{"formula": "TiV2O4", "sg": "Fmm2", "xc": "r²SCAN+U", "largest atomic magnetic moment [Bohr magnetons]": 2.02, "magnetisation μ0M [T]": 0.00, "energy of the lowest non-ferromagnetic order relative to the ferromagnetic state [meV per magnetic atom]": -279.8}